TaMo (P21/m)
functional: r2SCAN
Fermi-level DOS projected onto Ta 5d orbitals (per eV per Ta atom): 0.43
Fermi-level DOS projected onto Mo 4d orbitals (per eV per Mo atom): 0.40

tetragonal BiIn2Sb (P-4m2)
functional: r2SCAN+rVV10
R at λ = 450 nm: 36 %
R at λ = 550 nm: 39 %
R at λ = 633 nm: 42 %
R at λ = 650 nm: 42 %

interface between crystalline Au3Mo and amorphous HfO2, interfacial oxygen 2 nm⁻²
functional: r2SCAN with HSE06 band edges
remark: a learned potential made the glass; doubtful
Schottky barrier to the valence band: 2.711 eV

tetragonal HgPbO (P4/nmm)
functional: r2SCAN+rVV10
plasma energy ħω_p: 0.75 eV
r.m.s. Fermi speed: 3.05 ×10⁵ m/s
ρ0 × λ: 338 ×10⁻¹⁶ Ω m²
minimum plasma energy ħω_p: 0.51 eV
largest principal plasma frequency: 0.84 eV
ρλ along the most favorable axis: 304 ×10⁻¹⁶ Ω m²

orthorhombic VBi2O5 (Ama2)
functional: HSE06
magnitude of the largest V magnetic moment within atomic spheres: 0.73 Bohr magnetons

monoclinic NiMo2P (C2/m)
functional: r2SCAN
stiffness coefficient c44: 108 GPa
stiffness coefficient c55: 106 GPa
stiffness coefficient c66: 86.2 GPa
stiffness coefficient c15: -26.0 GPa
stiffness coefficient c25: 23.4 GPa
stiffness coefficient c35: -18.0 GPa

orthorhombic Sn2ZnO5 (Cmcm)
functional: HSE06
ion-clamped dielectric constant: 3.63
refractive index: 1.91
Δn: 0.046
normal-incidence reflectivity from ε∞: 0.097
high-frequency polarizability α∞: 11.7 Å³ per formula unit

monoclinic Al8Mo2W (C2/m)
functional: r2SCAN
remark: metallic, and in good metals electrons carry most of the heat
Pugh's ratio B/G: 1.34
longitudinal wave velocity: 7.23 km/s
shear wave velocity: 4.42 km/s
average sound velocity: 4.88 km/s
Debye temperature: 590 K
minimum lattice thermal conductivity: 1.5 W m-1 K-1

tetragonal ZnAuPd (I4mm)
functional: r2SCAN
Fermi-level DOS projected onto Pd 4d orbitals (per eV per Pd atom): 0.26
Fermi-level DOS projected onto Au 5d orbitals (per eV per Au atom): 0.070
Fermi-level DOS projected onto Zn 3d orbitals (per eV per Zn atom): 0.008

tetragonal Sn2InSe4(110) surface (I-42d), 10.4 Å thick layer
functional: r2SCAN
work function φ: 5.08 eV

Sc17TaMo2TcO36 (P1)
functional: r2SCAN
volume per atom: 11.3 A^3/atom

AgAu5Zn6 (Immm)
functional: r2SCAN
CIELAB lightness: 86
a* value: 3
yellowness (b*): 2
CIE 1976 a,b chroma: 3

hexagonal Sc4GeC2As (P-6m2)
functional: r2SCAN
imaginary dielectric function ε2 (interband only) at 3 eV: 8.4
imaginary dielectric function ε2 (interband only) at 5 eV: 7.9

Rb2LiNpS4 (P2/m)
functional: r2SCAN+rVV10 shifted to the HSE06 gap
calculated onset energy in excess of the band gap Eg: 0.18 eV
photon energy at which the direct absorption coefficient reaches 10 μm⁻¹: 2.08 eV
ideal PCE at 0.5 μm absorber thickness (direct transitions only): 22.6 %

TiCuZn6 (P4/mmm)
functional: r2SCAN
plasma energy ħω_p: 5.18 eV
r.m.s. Fermi speed: 6.77 ×10⁵ m/s
ρ0 × λ: 13.5 ×10⁻¹⁶ Ω m²
minimum plasma energy ħω_p: 3.85 eV
largest principal plasma frequency: 5.74 eV
ρλ along the most favorable axis: 11.4 ×10⁻¹⁶ Ω m²

orthorhombic MoIn2BiO8 (Cmmm)
functional: r2SCAN
first-neighbor distance r(Mo–O): 1.93 angstrom
first-neighbor distance r(Bi–O): 2.12 angstrom
first-neighbor distance r(In–O): 2.13 angstrom

hexagonal Al3PtMg3Ge2 (P-62m)
functional: r2SCAN
unscreened Drude plasma frequency ħω_p: 4.34 eV
minimum unscreened plasma energy over polarizations: 3.76 eV
energy of the lowest-lying plasmon: 16.25 eV
percentage of solar radiation absorbed by an opaque slab: 46 %
daylight transmittance of a 10 nm film: 14 %
energy width ΔE of the hyperbolic window: 0.00 eV

cubic TiFeLaSrO6 (F-43m)
functional: r2SCAN+U
distance to the convex hull: 43 meV atom⁻¹
ρ: 5.87 g cm⁻³

RaTi(AsO4)2 (C2/m)
functional: r2SCAN
EFG tensor eigenvalue Vzz for Ra: -25.3 ×10²¹ V/m²
Ra-site field-gradient asymmetry parameter: 0.19
EFG tensor eigenvalue Vzz for Ti: -3.42 ×10²¹ V/m²
Ti-site field-gradient asymmetry parameter: 0.27
unsigned quadrupole coupling constant (QCC) of Ti: 20.4 MHz
position of the highest-frequency peak in the titanium NQR spectrum: 4.34 MHz

tetragonal TaTi2Ge2 (P4/mbm)
functional: r2SCAN
EFG tensor eigenvalue Vzz for Ti: -2.00 ×10²¹ V/m²
Ti-site field-gradient asymmetry parameter: 0.20
unsigned quadrupole coupling constant (QCC) of Ti: 11.9 MHz
position of the highest-frequency peak in the titanium NQR spectrum: 2.55 MHz
EFG tensor eigenvalue Vzz for Ta: -2.70 ×10²¹ V/m²
Ta-site field-gradient asymmetry parameter: 0.00

cubic Ga3RuDy (Pm-3m)
functional: r2SCAN
Fermi-level DOS projected onto Dy 5d orbitals (per eV per Dy atom): 0.33
Fermi-level DOS projected onto Ru 4d orbitals (per eV per Ru atom): 0.64
Fermi-level DOS projected onto Ga 4s orbitals (per eV per Ga atom): 0.037
Fermi-level DOS projected onto Ga 4p orbitals (per eV per Ga atom): 0.17

orthorhombic ZnBaTe2O7 (Ama2), missing Te atom, Wyckoff position 4b at (0.25, 0.43, 0.25)
functional: r2SCAN with HSE06 band edges
remark: further charges may be stable
(2+/+) double donor level above the valence band: 0.24 eV
(2+/+) double donor level below the conduction band: 3.33 eV
(+/0) donor level above the valence band: 1.63 eV
(+/0) donor level below the conduction band: 1.94 eV

tetragonal PtRu2 (I4/mmm)
functional: optB86b-vdW
E_f: -0.01 eV per atom

rhombohedral Al2Au4CuLa (R-3m)
functional: r2SCAN
mean Bader charge on lanthanum atoms: 1.70 e
mean Bader charge on copper atoms: 0.31 e
mean Bader charge on gold atoms: -1.36 e
mean Bader charge on aluminum atoms: 1.72 e